Computed values

compound & space group & case & method & result \\
\hline
NbNiTe5 & #63 & neutral Te vacancy, 8f (0, 0.4, 0.07), under tellurium-rich growth conditions & r2SCAN+rVV10 & unrelaxed formation energy 1.96 eV; change of net moment 0.0 μB \\
orthorhombic magnesium germanium nitride & #33 & neutral Mg vacancy, Mg-rich chemical potentials & r2SCAN & unrelaxed formation energy 7.46 eV; change of net moment 2 μB \\
Ba5Si8O21 & C2/c & neutral O vacancy, site 4e at 0 0.95 0.25, O-rich & r2SCAN & unrelaxed formation energy 6.69 eV; change of net moment 0.0 μB \\
InMnPd2 & #225 & neutral Mn vacancy, Mn-rich chemical potentials & r2SCAN & unrelaxed formation energy 1.54 eV; change of net moment -4.2 μB \\
M'-type yttrium orthotantalate & - & neutral Y vacancy, Y-rich chemical potentials & r2SCAN & unrelaxed formation energy 17.14 eV; change of net moment 1 μB \\
BiSb2Te3 & P-3m1 & neutral Te vacancy, site 2d at 1/3 2/3 0.06, Te-rich & r2SCAN+rVV10 & unrelaxed formation energy 1.78 eV; change of net moment 0.0 μB \\
Ni2Sc3Si3 & #63 & neutral Sc vacancy, Sc-rich chemical potential, lattice site 4c, frac. coords. [0, 0.14, 0.25] & r2SCAN & unrelaxed formation energy 3.65 eV; change of net moment 0.0 μB \\
τ-Al3B6Co20 & - & neutral B vacancy, B-rich chemical potentials & r2SCAN & unrelaxed formation energy 1.89 eV; change of net moment 3.4 μB \\
BiHo3K4Te8 & #166 & neutral Bi vacancy, Bi-rich chemical potentials & r2SCAN+rVV10 & unrelaxed formation energy 3.93 eV; change of net moment without 4f moments 1 μB \\
BBa3O3Sb & #194 & neutral Ba vacancy, 4f (1/3, 2/3, z) with z = 0.61, Ba-rich chemical potentials & r2SCAN+rVV10 & unrelaxed formation energy 5.89 eV; change of net moment 2 μB \\
Ca2N3Nb & #15 & neutral Ca vacancy, Ca-rich chemical potentials & r2SCAN & unrelaxed formation energy 6.84 eV \\
ilmenite-type ZnTiO3 & R-3 & neutral O vacancy, O-rich & r2SCAN & unrelaxed formation energy 5.85 eV; change of net moment 0.0 μB \\